r²SCAN+U run on zinc manganese tin oxide ZnMn2SnO6 (R3), at 600 K finished: frequency below which phonons contribute 50% of κ_L = 64 cm^-1, frequency below which phonons contribute 90% of κ_L = 159 cm^-1
r²SCAN run on strontium zirconium oxide Sr2Zr7O16 (R-3) finished: sum of the 0 K compliance matrix elements S11 and S12 = 3.07 1/TPa, 0 K compliance matrix element S13 = -1.18 1/TPa, 0 K compliance matrix element S33 = 4.04 1/TPa
r²SCAN run on lanthanum rhodium gallium germanide La3RhGa3Ge2 (P-62m) finished: λ at the reflectance dip = 480 nm, reflectance at the dip = 51 %
r²SCAN run on Ca-Au-Zn-Sn compound CaAuZn2Sn (I4mm), 119Sn Mössbauer resonance finished: isomeric shift of Sn referred to CaSnO3 or SnO2 = 1.90 mm/s, Sn quadrupole splitting = -0.40 mm/s, V_zz at the Sn nucleus = 4.86 ×10²¹ V/m², asymmetry parameter of the electric field gradient at Sn = 0.00
r²SCAN+rVV10 with HSE06 band edges run on 2H-SnS2 (P-3m1), N on S's site (remark: further charges may be stable) finished: no-phonon line energy for hole trapping by the defect in charge state -1 = 1.35 eV, Franck–Condon relaxation energy on hole trapping by the -1 charge state = 0.56 eV, avg. phonon energy (h⁺ capture at q = -1) = 28 meV, Huang–Rhys factor S (lower bound, hole capture, q = -1) = 20.3, classical hole capture barrier (q = -1) = 0.28 eV, free-to-bound emission peak (radiative hole capture, initial q = -1) = 0.79 eV
r²SCAN+U and PBEsol+U run on ZnVSF5 (P-1) finished: position of the strongest infrared absorption band = 631 cm^-1, intensity of the strongest IR band = 665 km/mol, IR intensity summed over all modes = 2978 km/mol, max. polar LO freq. = 694 cm^-1
r²SCAN+rVV10 run on Cs2Mg2BiSb (P4mm) finished: energy spacing of the two uppermost valence bands = 0.00 eV
r²SCAN+U run on Na2MnP2O7 (P1) finished: electron DOS mass m_de = 0.44 m0, conduction band effective density of states N_c at 300 K = 7.3e+18 per cm³, energy difference from the first conduction band to the next with the same spin = 1.15 eV, energy separation to the opposite-spin conduction band minimum = 0.01 eV, m*_DOS,h = 11 m0, effective DOS N_v (T = 300 K) = 9.4e+20 per cm³
r²SCAN run on hafnium(IV) nitride (C2/m), (001) surface, terminated by N over Hf, from the bulk band edges finished: E_vac − E_CBM = 4.06 eV
r²SCAN run on aragonite-type europium(II) carbonate finished: magnetic moment on the europium atom = 6.79 μB
r²SCAN+U run on magnesium nickel oxide MgNiO2 (I4_1/amd), (100) surface, terminated by MgNiO2 over MgNiO2 finished: site-projected magnetic moment of the outermost Ni atoms = 1.65 μB
r²SCAN run on silver sulphite (P2_1/c) finished: elastic stiffness constant C11 = 67.5 GPa, elastic stiffness constant C12 = 48.3 GPa, elastic stiffness constant C13 = 45.6 GPa, elastic stiffness constant C22 = 82.6 GPa, elastic stiffness constant C23 = 44.1 GPa, elastic stiffness constant C33 = 63.3 GPa
r²SCAN+rVV10 run on CsGaGeSe3 (Cmcm) finished: VBM-referenced center of mass of the occupied Ge 4s partial DOS = -6.69 eV, Ge 4p orbital occupancy per atom = 1.8, Se 4p orbital occupancy per atom = 4.6, VBM-referenced center of mass of the occupied Se 4p partial DOS = -3.01 eV
G0W0 with spin-orbit coupling run on Al2AsP (I-42d) finished: calculated energy band gap = 2.46 eV
r²SCAN+U+rVV10 run on potassium copper oxide KCu3O4 (Cmmm) finished: maximum on-site magnetic moment = 0.58 μB, μ_0M = 0.00 T, energy by which FM order is favored over the best competing order = -64.5 meV per magnetic atom
r²SCAN run on Pt3Ga7 (Im-3m) finished: Fermi-level DOS projected onto Pt 5d orbitals (per eV per Pt atom) = 0.11, Fermi-level DOS projected onto Ga 4s orbitals (per eV per Ga atom) = 0.058, Fermi-level DOS projected onto Ga 4p orbitals (per eV per Ga atom) = 0.21
r²SCAN run on Sr-Mg-Ag compound SrMg9Ag3 (C2/m) finished: width of the hyperbolic region = 0.00 eV, mean imaginary dielectric constant ε₂ due to interband transitions at wavelengths of 800 to 2500 nm = 46
rVV10 run on Cu2TeI6 (R-3) finished: lowest ω_opt(Γ) (< 0 if imaginary) = 32.39 cm^-1
r²SCAN run on barium cobalt iridium phosphide BaCoIrP2 (I-4m2) finished: Fermi-level density of states g(E_F) in the presence of SOC = 0.57 per eV per atom
r²SCAN+rVV10 run on RuAl (110) grown on Si2N2O (110) (remark: this method failed a lab check: work of separation) finished: work of separation = 2.19 J m-2
r²SCAN run on Y-Rh-Ga compound YRh2Ga3 (Cmcm) finished: ρλ figure of merit along the worst transport axis = 21.1 ×10⁻¹⁶ Ω m²
r²SCAN+rVV10 run on Ag5AsSe4 (P1) finished: VBM-referenced center of mass of the occupied Se 4p partial DOS = -3.13 eV
PET-OMat-S (machine-learned potential) run on Mg-Ru-In compound MgRuIn (Pmmm) finished: lowest ω_opt(Γ) (< 0 if imaginary) = 115.9 cm^-1
PBEsol run on Si8CGe7 (Pmm2) finished: D(E) averaged from about 0.4 eV below to about 0.4 eV above E_F = 0.094 states/eV per atom